[MACE-MPA-0 (machine-learned potential)] Ba2SrMn2O8 [R-3m], -1.5% (0001) biaxial strain: V/N = 15.3 Å³/atom
[r²SCAN+rVV10] CdBe4Te5 [I-4m2] (remark: without LO-TO splitting): highest Γ-point phonon frequency = 518 cm^-1
[r²SCAN+U+rVV10] Rb2NaCrBr6 [Fm-3m]: conduction-band effective mass = 1.30 m_0
[r²SCAN with HSE06 band edges] CaBi2HfO6 [R3], lanthanum incorporated on the calcium sublattice (La_Ca): 300 K emission peak width (FWHM) for capture of a VBM hole by the -1 charge state = 0.55 eV
[r²SCAN] La5Bi [Cmmm]: first-neighbor distance r(La–Bi) = 3.56 Å, minimum La–La interatomic distance = 3.56 Å
[LDA] CsCl-type PdIn, manganese incorporated on the palladium sublattice (Mn_Pd), 1 of 16 replaced (remark: doubtful): total magnetization of the cell = 2.804 μ_B
[r²SCAN+U] Sr2VMoO6 [Cmme] (remark: has imaginary modes; without LO-TO splitting): highest Γ-point phonon frequency = 730 cm^-1
[r²SCAN+rVV10] Cs2NbNiS4 [Fddd]: electron DOS mass m_de = 13 m_0, N_c at 300 K = 1.2e+21 per cm³, energy separation to the next conduction band of the same spin = 0.00 eV, hole effective mass = 23 m_0, valence band DOS mass = 11 m_0, effective valence band density of states (300 K) = 9.7e+20 per cm³
[r²SCAN] YIr2Ga2 [P4/nmm]: absorptive part of the interband relative permittivity at 3 eV = 14, absorptive part of the interband relative permittivity at 5 eV = 6.7
[r²SCAN] Sc5Cu3 [P4/mmm]: ρλ along the worst axis = 23.0 ×10⁻¹⁶ Ω m²
[HSE06] SrOsCl6 [R-3m]: calculated band-gap energy = 1.64 eV
[r²SCAN] La2NiPtC [P4/mmm]: mean imaginary part of the interband dielectric function from 800 to 2500 nm = 20